DFT results

At the r2SCAN level, SrCd(SeO3)2 [P21/c] shows an effective electron mass at 18° to the [10−1] direction of 1.9 m_e, an effective electron mass at 28° to the [101] direction of 3.2 m_e and a m<sub>e</sub>* along b of 3.3 m_e.

According to r2SCAN+rVV10 shifted to the HSE06 gap, HgCdI<sub>4</sub> [P-4m2, no. 115] has a refractive index perpendicular to the c axis at 589 nm of 2.35 and a refractive index along the c axis at 589 nm of 2.39.

According to r2SCAN, FeUO<sub>4</sub> [Pbcn, no. 60] has a volumetric mass density of 7.94 g/cm3, an energy above the convex hull of competing phases of 17 meV per atom and a cohesive energy of 6.32 eV per atom.

At the HSE12s level, Rh<sub>2</sub>CoBi [I4/mmm, no. 139] (spiral order, spins rotating in 120° steps) shows a net spin moment of 0.00 μB/atom.

At the r2SCAN+rVV10 level, the Ru (0001)/Ta-terminated tungsten carbide-type TaN (10−12) interface shows a work of separation of 4.89 J m⁻², a work of adhesion (limited to the metal's work of cohesion) of 4.89 J m⁻², a contact angle θ of 59.4 degrees and an interfacial distance of 1.76 Å.

At the r2SCAN level, a neutral Hf vacancy in CaHfS3 [Pnma] (Hf-rich) shows a formation enthalpy of 7.89 eV.

According to r2SCAN + spin-orbit coupling, Cd<sub>4</sub>ZnSe<sub>5</sub> [R3m, no. 160] (remark: The undoped crystal's own electrons and holes change the coefficient by 10 μV/K or more up to 10¹⁸ per cm³ at 900 K, and the second set's often at heavier doping and lower temperature too. Those values hang on the gap, and on giving electrons and holes the same relaxation time. r2SCAN usually makes a gap too narrow. HSE06 gives these bands a gap of 1.45 eV) has a Seebeck coefficient S (undoped, DOS scattering, 600 K) of -829 μV/K and a Seebeck coefficient S (undoped, DOS scattering, 900 K) of -548 μV/K.

According to r2SCAN+rVV10, a Sc<sub>2</sub>Zr<sub>3</sub>Te<sub>6</sub>(10-11) slab [P-31m, no. 162] has a surface energy of 0.80 J m⁻².

According to r2SCAN, Sr<sub>2</sub>Ni<sub>4</sub>AlGe<sub>3</sub> [P-4m2, no. 115] has a volume of 17.3 Å^3/atom.

At the r2SCAN with HSE06 band edges level, a native oxygen interstitial (O<sub>i</sub>) in cristobalite-type BAsO<sub>4</sub> shows a number of unpaired electrons in the +3 charge state of 1, a number of unpaired electrons in the +2 charge state of 2, a number of unpaired electrons in the +1 charge state of 1, a number of unpaired electrons in the 0 charge state of 0.00, a number of unpaired electrons in the -1 charge state of 1 and a number of unpaired electrons in the -2 charge state of 0.00.

According to r2SCAN, ε-Cu<sub>3</sub>Sb has an elastic constant C<sub>11</sub> of 176 GPa, an elastic constant C<sub>12</sub> of 98.1 GPa, an elastic constant C<sub>13</sub> of 94.9 GPa, an elastic constant C<sub>22</sub> of 160 GPa, an elastic constant C<sub>23</sub> of 89.0 GPa and an elastic constant C<sub>33</sub> of 86.3 GPa.

At the r2SCAN level, NaCuAl<sub>2</sub>Te<sub>4</sub> [C2/m, no. 12] shows a high-frequency dielectric constant ε<sub>∞</sub> (r2SCAN) of 6.00.

At the r2SCAN+rVV10 level, an ε-GaSe (0001)/LaVO<sub>4</sub> (001) stack shows a work of separation of 0.313 J m⁻², a closest atomic contact across the interface of 2.99 Å and an interface dipole barrier of -0.0632 eV.

At the r2SCAN+rVV10 level, La<sub>6</sub>As<sub>5</sub> [C2/m, no. 12] shows a La 5d partial density of states at the Fermi level per eV per La atom of 0.68, a La 4f partial density of states at the Fermi level per eV per La atom of 0.053, an As 4s partial density of states at the Fermi level per eV per As atom of 0.007 and an As 4p partial density of states at the Fermi level per eV per As atom of 0.054.

At the r2SCAN level, Sr2Mn2Si2C [C2/m] shows a mean-field transition temperature T<sub>MF</sub> of 1880 K, a Curie-Weiss temperature θ<sub>CW</sub> of 705 K and a magnon bandwidth W of 600 meV.

According to sX-LDA, ZrSi<sub>3</sub>C<sub>4</sub> [Amm2, no. 38] has a calculated smallest direct gap of 2.188 eV and a hole effective mass (harmonic mean over directions) of 1.192 m_e.